TiOTe (P3m1)
functional: MACE-MPA-0 (machine-learned potential)
unit cell volume: 59.00 Å³
number of formula units Z: 1

tetragonal PbTiO<sub>2</sub>S (#123)
functional: PET-OMat-S (machine-learned potential)
unit cell volume: 78.74 Å³
number of formula units Z: 1

tetragonal GaAl<sub>2</sub>As<sub>2</sub>Sb (#119)
functional: PET-OMat-S (machine-learned potential)
unit cell volume: 309.5 Å³
number of formula units Z: 2

tetragonal Ba<sub>4</sub>In<sub>2</sub>Te<sub>2</sub>Se<sub>5</sub> (#127)
functional: r2SCAN+rVV10
unit cell volume: 839.5 Å³
number of formula units Z: 2

tetragonal AlPS<sub>4</sub> (#112)
functional: PET-MAD-S 1.6+D3(BJ) (machine-learned potential)
unit cell volume (Z = 2): 290.2 Å³
volume per atom: 24.18 Å³

cubic PaRe<sub>2</sub> (#227)
functional: r2SCAN
unit cell volume (Z = 8): 446.6 Å³

rhombohedral In<sub>7</sub>P<sub>5</sub>As<sub>2</sub> (#160)
functional: SevenNet-0 (machine-learned potential)
unit cell volume (hexagonal axes): 1145 Å³
number of formula units Z: 3
volume per atom: 27.26 Å³

tetragonal AgCu<sub>2</sub>Sn (#119)
functional: PBEsol
unit cell volume: 122.5 Å³
number of atoms in the cell: 8
volume per atom: 15.32 Å³

tetragonal ZrInAl<sub>2</sub> (#123)
functional: MACE-MPA-0 (machine-learned potential)
unit cell volume (Z = 1): 75.41 Å³

orthorhombic Al<sub>4</sub>NP<sub>2</sub>Sb (#38)
functional: r2SCAN
unit cell volume (Z = 2): 311.1 Å³

TaSi3C4 (Amm2)
functional: r2SCAN
unit cell volume: 182.1 Å³
number of atoms in the cell: 16

orthorhombic Li<sub>2</sub>AgSb (#63)
functional: PET-MAD-S 1.6 (machine-learned potential)
unit cell volume (Z = 4): 331.2 Å³

Janus PtSSe (#156)
functional: LDA
unit cell volume: 53.73 Å³
number of atoms in the cell: 3

InBNP (P3m1)
functional: PET-MAD-S 1.6+D3(BJ) (machine-learned potential)
unit cell volume (4 atoms): 54.80 Å³

triclinic C<sub>10</sub>H<sub>6</sub>N<sub>2</sub>Se<sub>2</sub> (#2)
functional: rVV10
unit cell volume: 509.3 Å³
number of atoms in the cell: 40

monoclinic K<sub>2</sub>Cu(CO<sub>3</sub>)<sub>2</sub> (#12)
functional: r2SCAN
unit cell volume: 300.3 Å³
number of formula units Z: 2

cubic YB<sub>12</sub> (#225)
functional: PET-OMat-S (machine-learned potential)
unit cell volume (52 atoms): 420.2 Å³

LiCrGeO4 (Pnma)
functional: r2SCAN+U
unit cell volume: 283.9 Å³
number of atoms in the cell: 28
volume per atom: 10.14 Å³

orthorhombic Sc<sub>2</sub>InTe<sub>4</sub> (#63)
functional: r2SCAN+rVV10
unit cell volume (Z = 4): 819.8 Å³

tetragonal Mn<sub>2</sub>CoNiSb<sub>2</sub> (#115)
functional: r2SCAN
unit cell volume (Z = 1): 100.8 Å³

W9Si (P4/mmm)
functional: r2SCAN
unit cell volume: 155.3 Å³
number of formula units Z: 1

Nb2TiVO8 (Cm)
functional: LDA
unit cell volume (Z = 2): 294.7 Å³

Mn2Pt8P (P4/mmm)
functional: r2SCAN
unit cell volume: 165.8 Å³
number of atoms in the cell: 11
volume per atom: 15.07 Å³

tetragonal LaAgOS (#119)
functional: PBE
unit cell volume (Z = 4): 329.3 Å³

tetragonal BaGeN<sub>2</sub> (#122)
functional: HSE06
unit cell volume: 250.2 Å³
number of atoms in the cell: 16

rhombohedral SrHf<sub>2</sub>CoP<sub>4</sub> (#160)
functional: r2SCAN
unit cell volume (hexagonal axes, Z = 6): 923.5 Å³

rhombohedral CsBiF<sub>4</sub> (#166)
functional: SevenNet-0 (machine-learned potential)
unit cell volume (hexagonal axes, 18 atoms): 365.4 Å³

cubic Yb<sub>3</sub>PbC (#221)
functional: SevenNet-0 (machine-learned potential)
unit cell volume: 125.6 Å³
number of atoms in the cell: 5

cubic CdNi<sub>3</sub>O<sub>4</sub> (#223)
functional: PBEsol
unit cell volume (Z = 2): 157.4 Å³

AlB2-type MoB<sub>2</sub>
functional: r2SCAN
unit cell volume (Z = 1): 26.19 Å³

monoclinic SnPt<sub>2</sub>SeS<sub>2</sub> (#12)
functional: PET-OMat-S (machine-learned potential)
unit cell volume: 512.5 Å³
number of atoms in the cell: 24

Na2BeB2O5 (C2/c)
functional: r2SCAN
unit cell volume: 410.8 Å³
number of atoms in the cell: 40